- PuLaK₂Se₄ [P2/m, #10]: r2SCAN+rVV10 magnetisation 0.24 T
- GaPtCa₄ [C2/c, #15]: r²SCAN magnetisation 0.017 T, spin polarisation at Fermi level 2 %
- AlV₇ [Cmmm, #65]: r²SCAN magnetisation 0.089 T, spin polarisation at Fermi level -11 %
- Rb3Pd2O6 [R-3]: r²SCAN magnetisation 0.060 T, spin polarisation at Fermi level -99 %
- OsInBa₂O₆ [Fm3̄m, #225]: r²SCAN magnetisation 0.00 T, lead of parallel spins over the best other order -33 meV per magnetic atom
- NpPdSrS₃ [P2₁/m, #11]: r²SCAN magnetisation 0.29 T
- Sn₄Cu₉Eu [I4/mcm, #140]: r²SCAN magnetisation 0.36 T, spin polarisation at Fermi level 17 %
- Ir₆Ni₅Cr [C2/m, #12]: r²SCAN magnetisation 0.043 T, spin polarisation at Fermi level -15 %
- Pd₉MnTe₂ [P4/mmm, #123]: r²SCAN magnetisation 0.28 T, spin polarisation at Fermi level -10 %
- AmLaO₄ [R3̄m, #166]: r²SCAN magnetisation 0.56 T, spin polarisation at Fermi level 100 %
- Co₈TaHf₂Sc [R3m, #160]: r²SCAN magnetisation 0.61 T, spin polarisation at Fermi level 3 %
- ZrMn6Fe6 [Cm]: r²SCAN magnetisation 1.28 T, spin polarisation at Fermi level -8 %
- NiV₅P₆O₂₄ [P1, #1]: r2SCAN+U magnetisation 0.027 T
- Sr11Bi10 [I4/mmm]: r2SCAN+rVV10 magnetisation 0.012 T, spin polarisation at Fermi level 13 %
- Zn₂NaCs₃F₉ [P3̄m1, #164]: r²SCAN magnetisation 0.049 T, spin polarisation at Fermi level -100 %
- Pb₃Gd₅ [P6₃/mcm, #193]: r²SCAN magnetisation 1.81 T, spin polarisation at Fermi level 80 %